{"compound": "Li4BN2(N3)", "space_group": "P4/mmm", "method": "HSE", "theoretical band gap Eg [eV]": 4.48}
{"compound": "ordered ZnS0.5Te0.5", "space_group": "P3m1", "method": "HSE06@PBE", "theoretical band gap Eg [eV]": 1.07, "experiment": "ZnS0.5Te0.5 (alloy): band gap 2.36 eV"}
{"compound": "BST50 (BaSrTi2O6)", "space_group": "Cm", "method": "r²SCAN+rVV10", "theoretical band gap Eg [eV]": 2.51, "experiment": "Ba0.5Sr0.5TiO3 (alloy, Pm-3m): optical gap 3.96 eV (film)"}
{"compound": "Ho3Ir3Ga8", "space_group": "Immm", "method": "r²SCAN", "calculated density [g/cc]": 10.91, "decomposition energy (negative if stable) [meV per atom]": 60, "N(EF) [per eV per atom]": 0.43}
{"compound": "TaRhP2", "space_group": "P63/mmc", "system": "wavelength: 633, thickness: 10", "method": "r²SCAN, from the optical spectrum", "plasma frequency ωp of the free electrons [eV]": 4.21}
{"compound": "rock-salt LiBr", "space_group": "Fm-3m", "method": "HSE", "theoretical direct band gap [eV]": 6.254, "experiment": "band gap 7.6 eV (NaCl structure)"}
{"compound": "ordered WS1.5Se0.5", "space_group": "P3m1", "system": "(0001)-plane biaxial strain: +0.5%", "method": "HSE06@PBE", "theoretical band gap Eg [eV]": 1.27}
{"compound": "KLuTe2", "space_group": "R-3m", "method": "GGA-PBE", "magnetic moment [μ_B/atom]": 0.00}
{"compound": "NaTl3Te4", "space_group": "I422", "method": "HSEsol", "theoretical band gap Eg [eV]": 0.77}
{"compound": "magnesium-doped GaAs with a dopant concentration of 10^18.3 cm⁻³, grown at 800 °C and anion share 0.9", "method": "HSE (33% exact exchange) defect calculations", "acceptor ionization energy EA [eV]": 0.0209}
{"compound": "L10 titanium aluminide", "system": "external pressure of 2 GPa", "method": "vdW-DF-cx", "cell volume per atom [Å^3/atom]": 15.6}
{"compound": "BaAuBe", "space_group": "P63/mmc", "method": "r²SCAN+rVV10", "calculated density [g/cc]": 7.64, "decomposition energy (negative if stable) [meV per atom]": 254, "cohesive energy [eV/atom]": 3.56, "N(EF) [per eV per atom]": 0.92}
{"compound": "LiIn3Br6", "space_group": "P21/c", "method": "r²SCAN+rVV10", "formation energy from the elements [eV/atom]": -1.02}
{"compound": "body-centered cubic niobium", "system": "external pressure of 3 GPa", "method": "GGA-PBE", "mean density of states in a window of roughly ±0.2 eV centred on EF [states/eV per atom]": 1.523, "mean carrier speed at the Fermi energy [10⁵ m/s]": 5.597}
{"compound": "NbRuRhCu", "space_group": "P4mm", "method": "PET-OMat-S (machine-learned potential)", "softest optical mode frequency at q = 0 (negative if unstable) [cm-1]": 101.6}
{"compound": "RbCuTiTe3", "space_group": "Pnna", "method": "r²SCANh", "theoretical Eg (direct) [eV]": 1.58, "calculated density [g/cc]": 4.69}